BiGeS4Sb (#119) / PBE / unit cell volume (Z = 2): 338.4 Å³
MgCd4Te5 (magnesium cadmium telluride) (#82) / PBEsol / unit cell volume (20 atoms): 679.9 Å³
fluorite-type SnO2 (Fm-3m) / PBE / unit cell volume (12 atoms): 140.2 Å³ / volume per atom: 11.68 Å³
Li3IrO4 (lithium iridium oxide) (#2) / PBE / unit cell volume (Z = 2): 144.5 Å³
Al3AsB3N3P2 (#1) / r2SCAN / unit cell volume: 285.6 Å³ / number of atoms in the cell: 24
Be2RuH6 (beryllium ruthenium hydride) (#225) / PBEsol / unit cell volume: 213.8 Å³ / number of formula units Z: 4
CsSnCl3 (cesium tin chloride) (#62) / rev-vdW-DF2 / unit cell volume (20 atoms): 654.0 Å³
MgHgSe2 (magnesium mercury selenide) (#15) / PBEsol / unit cell volume: 387.3 Å³ / number of formula units Z: 4
Au4P4PbSi (#38) / PBEsol / unit cell volume (20 atoms): 396.3 Å³
intermetallic HfAg (#129) / PBE / unit cell volume: 78.92 Å³ / number of atoms in the cell: 4 / volume per atom: 19.73 Å³
rock-salt PbSe (Fm-3m) / PBEsol / unit cell volume (8 atoms): 226.7 Å³ / volume per atom: 28.34 Å³
intermetallic Sr4MgAg3 (#25) / r2SCAN / unit cell volume: 267.5 Å³ / number of formula units Z: 1 / volume per atom: 33.44 Å³
RbErO2 (rubidium erbium oxide) (#166) / r²SCAN+rVV10 / unit cell volume (hexagonal axes, Z = 3): 196.8 Å³
CdS3SeZn3 (#25) / PBEsol / unit cell volume: 170.0 Å³ / number of atoms in the cell: 8
intermetallic Ir5Ni (#123) / r²SCAN+rVV10 / unit cell volume (Z = 1): 80.92 Å³
Si (#10) / r2SCAN / unit cell volume: 1582 Å³ / number of atoms in the cell: 74
Rb4La3PuSe8 (rubidium lanthanum plutonium selenide) (#166) / r²SCAN+rVV10 / unit cell volume (hexagonal axes, 48 atoms): 1593 Å³ / volume per atom: 33.18 Å³
TiW4 (I4/m) / PBEsol / unit cell volume (Z = 2): 155.7 Å³
Rb2K2IrO4 (rubidium potassium iridium oxide) (#12) / r2SCAN / unit cell volume (18 atoms): 365.4 Å³
Br7K3Si (#127) / PBEsol / unit cell volume: 700.9 Å³ / number of atoms in the cell: 22
V2FeCo (Fm-3m) / r²SCAN+rVV10 / unit cell volume: 189.9 Å³ / number of atoms in the cell: 16 / volume per atom: 11.87 Å³
Cd4S3Se (#156) / PBE / unit cell volume: 216.5 Å³ / number of formula units Z: 1
Ag3AlAu3Ga2Y3 (#44) / HSE06 / unit cell volume: 472.9 Å³ / number of atoms in the cell: 24
Mg3In2P4 (magnesium indium phosphide) (#112) / r2SCAN / unit cell volume (Z = 2): 424.8 Å³
Ge3PtRu3Si (#6) / PBE / unit cell volume (8 atoms): 120.5 Å³
Ca4ClHN2 (#166) / optB88-vdW / unit cell volume (hexagonal axes): 413.8 Å³ / number of atoms in the cell: 24 / volume per atom: 17.24 Å³
Ga3Al2AsNP3 (C2221) / PBEsol / unit cell volume: 732.9 Å³ / number of atoms in the cell: 40
intermetallic Zr3Ir (#223) / PBEsol / unit cell volume: 153.0 Å³ / number of formula units Z: 2
Cs2PtHgCd (Immm) / r2SCAN / unit cell volume (Z = 2): 343.2 Å³
NiGa2Al (Cmcm) / PBEsol / unit cell volume: 229.4 Å³ / number of atoms in the cell: 16
GeSiO4 (C2221) / PET-MAD-S 1.6 (machine-learned potential) / unit cell volume: 344.8 Å³ / number of atoms in the cell: 24
TlReO3 (thallium rhenium oxide) (#63) / r2SCAN / unit cell volume: 623.6 Å³ / number of atoms in the cell: 40